Calculated properties

r2SCAN meta-GGA predicts that Bi2PtO4 [P4/ncc] has an average Bader charge of Bi of 1.84 e, an average Bader charge of Pt of 0.87 e and an average Bader charge of O of -1.14 e.
r2SCAN meta-GGA predicts that CuNiIO6 [P42nm] has an average Bader charge of Cu of 1.48 e, an average Bader charge of Ni of 1.45 e, an average Bader charge of I of 3.52 e and an average Bader charge of O of -1.08 e.
r²SCAN+rVV10 gives Cs2SnIBr5 [I4mm] an average Bader charge of Cs of 0.85 e, an average Bader charge of Sn of 1.71 e, an average Bader charge of I of -0.47 e and an average Bader charge of Br of -0.59 e.
r²SCAN+rVV10 predicts that Cs5At2Cl3 [C2/m] has an average Bader charge of Cs of 0.83 e, an average Bader charge of At of -0.79 e and an average Bader charge of Cl of -0.86 e.
r2SCAN meta-GGA gives Sc3Ag [Immm] an average Bader charge of Ag of -2.28 e.
r²SCAN+rVV10 predicts that Ba6BiSe2I3 [C2/m] has an average Bader charge of Ba of 1.29 e, an average Bader charge of Bi of -1.86 e, an average Bader charge of Se of -1.54 e and an average Bader charge of I of -0.93 e.
r²SCAN+rVV10 gives C4H4CaO6 [C2/c] an average Bader charge of Ca of 1.68 e, an average Bader charge of H of 0.36 e, an average Bader charge of C of 1.14 e and an average Bader charge of O of -1.28 e.
r2SCAN meta-GGA predicts that SrPtSn2 [Immm] has an average Bader charge of Sr of 1.38 e, an average Bader charge of Pt of -1.42 e and an average Bader charge of Sn of 0.02 e.